Computed values

According to DFT (r2SCAN), Ti2V2Ni in I4/mmm, No. 139 has a net magnetic moment μ of 0.0 μ_B/atom. At the r2SCAN+U+rVV10 level, Sr3Pb3Cu3O8Cl in Pm, No. 6 shows a Bader partial charge averaged over Sr sites of 1.60 e, a Bader partial charge averaged over Pb sites of 1.20 e, a Bader partial charge averaged over Cu sites of 0.91 e, a Bader partial charge averaged over O sites of -1.29 e and a Bader partial charge averaged over Cl sites of -0.83 e. According to DFT (r2SCAN), the (013) facet of K2CuBr3 in Pnma, No. 62 has an E_vac − E_VBM of 4.4 eV. According to hybrid DFT (HSE06), YIn5AlN7 in R3m, No. 160 has a theoretical energy band gap of 1.7 eV. According to DFT (r2SCAN), SrCu3Al5 in Cmcm, No. 63 has a width of the energy range where the principal components of Re ε differ in sign of 0.00 eV and a mean interband ε″ (800–2500 nm) of 40. At the r2SCAN+rVV10 level, Zn3(OH)2S2 in Fdd2, No. 43 shows an E_form of -1.1 eV atom⁻¹. According to TPSS, ordered GeS0.4Te0.6 in Cm, No. 8 (remark: doubtful: it includes the strain energy of another functional's geometry) has an E_form of -0.2 eV atom⁻¹. At the the study of adsorption in HSE06 (starting from r2SCAN+rVV10's structures) level, the (001) facet of AgHg2GaTe4 in I-42m, No. 121 (remark: at this coverage) shows an energy of hydrogen adsorption with the Heyd–Scuseria–Ernzerhof (HSE06) functional of 1.36 eV. According to DFT (r2SCAN), a self-trapped hole in SrCa2O3 in P-3m1 has a self-trapping energy of 0.26 eV, an energy level above the valence band maximum of 0.87 eV and a lattice distortion energy of 0.61 eV. At the r2SCAN+D3(BJ)-ATM level, neutral antisite As on the Cu sublattice (As_Cu) in BaCuAsS4 in I-4, No. 82 (28-atom cell, from the pure elements) shows an energy of formation of 0.7 eV. According to hybrid DFT (HSE06), Nb3AlC in Pm-3m, No. 221 has a V/N of 16 Å^3/atom. According to r2SCAN+rVV10, Tl2Sc2TeS6 in C2/m, No. 12 has a valence-band separation E_v1 − E_v2 of 0.21 eV. According to HSE06+SOC, In0.5625Al0.4375P/In0.75Ga0.25P on GaAs(001) has a band offset CBM(In0.75Ga0.25P) − CBM(In0.5625Al0.4375P) of -0.296 eV, a band offset VBM(In0.5625Al0.4375P) − VBM(In0.75Ga0.25P) of -0.292 eV, a theoretical band gap E_g of In0.5625Al0.4375P of 2.20 eV and a theoretical band gap E_g of In0.75Ga0.25P of 1.61 eV. According to DFT (r2SCAN), V2WRu in Fm-3m, No. 225 (remark: metallic, and in good metals electrons carry most of the heat) has a B/G of 2.10, a v_l of 6.16 km/s, a transverse sound velocity of 3.33 km/s, an average sound velocity of 3.71 km/s, a Debye characteristic temperature of 460 K and a glass limit of κ_lat of 1.2 W/(m·K). At the r2SCAN+rVV10 level, HfSnO3 in R-3 (at 600 K) shows a lattice component of thermal conductivity (κ_l) of 5.7 W/(m·K), a lattice thermal conductivity without isotope scattering of 5.7 W/(m·K), a κ_L at 100 nm grain size of 3.2 W/(m·K), a phononic thermal diffusivity of 2.5 mm²/s, a C_V of 2.29 MJ/(m³ K) and a heat-capacity-weighted relative anharmonic linewidth (% of phonon frequency) of 4.3. At the DFT (r2SCAN) level, MnGaGe in P4/nmm, No. 129 shows an average Bader volume of Mn of 12.1 Å^3, an average Bader volume of Ga of 16.4 Å^3 and an average Bader volume of Ge of 20.1 Å^3.